{"formula": "AlMnMoRu", "sg": "F-43m", "xc": "DFT-r2SCAN", "magnetic moment [μB/atom]": 0.00}
{"formula": "Cu5Ni2Rh", "sg": "Pbam", "xc": "DFT-r2SCAN", "colour CIELAB (L*)": 83, "colour CIELAB (a*)": 1, "colour CIELAB (b*)": 2, "colour CIELAB (C*)": 3}
{"formula": "CoRhVZn", "sg": "I-4m2", "case": "pressurized to 20 GPa", "xc": "DFT-r2SCAN", "theoretical band gap [eV]": 0.00}
{"formula": "ordered Al2S2Te0.5Se0.5", "sg": "Cm", "case": "-3% (100) biaxial strain", "xc": "r²SCAN+D3(BJ)", "lattice constant a [Å]": 21.23, "lattice constant b [Å]": 3.506, "lattice constant c [Å]": 5.886, "density [g/cm³]": 3.360, "mean distance to the nearest neighbour [Å]": 2.288, "shortest distance from S to its first shell of neighbours [Å]": 2.189}